We ran HSE06 on Cs2MoTlF6 [No. 225] and found that its magnetic moment is 3.0 μB/formula unit.